Computed values

Crystal, Space group, Case, Theory, Remark, Result, experiment
ClHOSr, No. 186, -, r2SCAN meta-GGA, -, root-mean-square displacement of Sr along one axis at 0 K 0.045 Å; root-mean-square displacement of O along one axis at 0 K 0.066 Å; root-mean-square displacement of H along one axis at 0 K 0.151 Å; root-mean-square displacement of Cl along one axis at 0 K 0.062 Å, -
InLiO8Rh4, No. 216, -, r2SCAN meta-GGA, -, longitudinal piezoelectric e constant maximised over direction 0.28 C/m²; maximum d33 over all directions 2.4 pC/N; max. piezo charge constant d (shear mode) 4.2 pC/N; hydrostatic d coefficient magnitude 0.0 pC/N; largest longitudinal open-circuit electric field per unit uniaxial stress 24.9 mV m/N; highest thickness coupling coefficient k_t² 0.3 %, -
Ba2CuPt, No. 160, -, r2SCAN meta-GGA, -, "N(E) within ~0.2 eV of EF 0.849 states/eV per atom; Fermi velocity averaged over the Fermi surface 3.451 10⁵ m/s; intraband plasma frequency ωp (isotropic average) 3.289 eV; intraband plasma energy for polarisation parallel to the basal plane 3.390 eV; c-axis Drude plasma frequency 3.077 eV; product of resistivity and electron mean free path, averaged over directions 18.90 10⁻¹⁶ Ω m²", -
Ca4MnF10, R-3m, "(10-11) surface, ending in F over F, Ca, F, Ca, F, F and Mn", r2SCAN+U, -, offset of occupied surface levels above the VB edge 0.51 eV; mean tensile surface stress (τ11 + τ22)/2 1.1 N/m, -
Fe2Ni5Si, No. 55, -, r2SCAN + SOC, -, total spin magnetisation (μ₀M_spin) 1.21 T, -
Pt5SbSn, No. 123, -, DFT (PBEsol), -, lowest zone-centre optic mode frequency (negative when imaginary) 64.24 cm⁻¹, -
ScPt2In, P63/mmc, -, r2SCAN meta-GGA, -, crystal density 12.22 g/cm³; formation energy with respect to competing phases 30 meV/atom; E_coh 5.44 eV per atom; N(EF) 0.57 per eV per atom, -
CGd5Ge3, No. 193, -, r2SCAN meta-GGA, -, largest sphere-integrated spin magnetic moment 7.21 μ_B; stabilization energy of the best altermagnetic state over the best competing magnetic state -24 meV per magnetic atom, -
BaCdP2Sr, No. 36, constrained to the BaSrZnP2 lattice, PBE0, -, lowest zone-centre optic mode frequency (negative when imaginary) 72.37 cm⁻¹, -
Sr2Pd3P3, Immm, -, AM05, -, N(E) within ~0.4 eV of EF 0.378 states/eV per atom, -
CuF6HK, No. 1, -, r2SCAN shifted to the HSE06 gap, -, direct optical absorption onset E_onset at 1 μm⁻¹ 2.86 eV; theoretical energy difference ΔE (absorption onset minus band gap) 0.09 eV; direct optical absorption onset E_onset at 10 μm⁻¹ 3.19 eV; absorption coefficient at 589 nm from direct transitions 0.00 per μm; theoretical maximum power conversion efficiency of a 0.5 μm thick solar cell from direct absorption 5.9 %, -
2H-Se2W, -, geometry: r2SCAN-rVV10, "PBEsol+DMFT at 600 K with a fixed double counting, paramagnetic", -, theoretical band gap 1.0 eV, "band gap = 1.16 eV (single crystal, indirect, photocurrent spectroscopy)"
C2H2Cl2Cu2N3, No. 52, -, r2SCAN+rVV10, -, electron effective mass along b 3.1 m₀; electron m* (∥ a) 8.3 m₀; c-axis electron effective mass 20 m₀, -
ErKO8S2, No. 14, -, r2SCAN meta-GGA, -, upper limit of the phonon spectrum 1268 cm⁻¹; maximum ωLO(Γ) 1268 cm⁻¹; DOS-weighted average phonon frequency ωav 480 cm⁻¹; first-moment Debye temperature 921 K; width of the widest forbidden frequency range between phonon bands 323 cm⁻¹; vibrational zero-point energy 89.3 meV/atom, -
YSc22MoSe24S24, P1, -, r2SCAN meta-GGA, the magnetic order is undecided, maximum on-site magnetic moment 1.92 μ_B; spontaneous magnetization 0.02 T; energy gain of the FM state over the most stable alternative spin configuration 0.0 meV per magnetic atom, -
SrMg5Sb4, P-3m1, electrons, HSE06 + SOC, -, Seebeck coefficient at room temperature and a carrier concentration of 1e+18 cm⁻³ -514 uV/K; Seebeck coefficient at room temperature and a carrier concentration of 1e+19 cm⁻³ -317 uV/K; Seebeck coefficient at room temperature and a carrier concentration of 1e+20 cm⁻³ -132 uV/K; Seebeck coefficient at room temperature and a carrier concentration of 1e+21 cm⁻³ -17 uV/K, -